Computed values

When ThOsO4F4 in F-43m is calculated with r2SCAN+rVV10, the density is 3.25 g/cm³, the energy above competing phases is 330 meV/atom and the cohesive energy is 5.39 eV/atom. We ran r2SCAN+rVV10 on Tl4BaV2O8 in Cmc21, #36 and found that its density is 6.84 g/cm³, its energy above competing phases is 36 meV/atom and its cohesive energy is 5.05 eV/atom.